LDA predicts that L12 GeNi3 (ε_[111] = +0.8%, uniaxial) has a density of electronic states g(E) within roughly 0.2 eV on either side of the Fermi level of 0.562 states/eV per atom, a mean Fermi speed of 1.470 10⁵ m/s, an E(ε) − E(0) of 0.634 meV atom⁻¹ and a uniaxial stress (tension positive) of 2.510 GPa. WC predicts that Ta2GaC MAX phase (P63/mmc) (+1.2% biaxial strain in the (0001) plane) has a density of electronic states g(E) within roughly 0.2 eV on either side of the Fermi level of 0.406 states/eV per atom.